{"compound": "MnSrGe2", "space_group": "#11", "method": "DFT (r2SCAN)", "mean Bader charge (Sr) [e]": 1.38, "mean Bader charge (Mn) [e]": 0.46, "mean Bader charge (Ge) [e]": -0.92}
{"compound": "Cu2Ir", "space_group": "#12", "method": "DFT (r2SCAN)", "mean Bader charge (Ir) [e]": -0.27, "mean Bader charge (Cu) [e]": 0.14}
{"compound": "Rh4NiMo3", "space_group": "#139", "method": "DFT (r2SCAN)", "mean Bader charge (Mo) [e]": 0.77, "mean Bader charge (Ni) [e]": -0.07, "mean Bader charge (Rh) [e]": -0.56}
{"compound": "Co4VHf", "space_group": "#216", "method": "DFT (r2SCAN)", "mean Bader charge (Hf) [e]": 1.49, "mean Bader charge (V) [e]": 0.81, "mean Bader charge (Co) [e]": -0.58}
{"compound": "AgNa3F6", "space_group": "#14", "method": "DFT (r2SCAN)", "mean Bader charge (Na) [e]": 0.91, "mean Bader charge (Ag) [e]": 1.57, "mean Bader charge (F) [e]": -0.72}
{"compound": "Ca2O5S", "space_group": "#12", "method": "DFT (r2SCAN)", "mean Bader charge (Ca) [e]": 1.60, "mean Bader charge (S) [e]": 4.07, "mean Bader charge (O) [e]": -1.45}
{"compound": "LaMg5Cu2", "space_group": "Immm", "method": "DFT (r2SCAN)", "mean Bader charge (La) [e]": 1.36, "mean Bader charge (Mg) [e]": 1.05, "mean Bader charge (Cu) [e]": -3.31}
{"compound": "Bi3Ga4As", "space_group": "#215", "method": "r2SCAN+rVV10", "mean Bader charge (Ga) [e]": 0.39, "mean Bader charge (Bi) [e]": -0.29, "mean Bader charge (As) [e]": -0.68}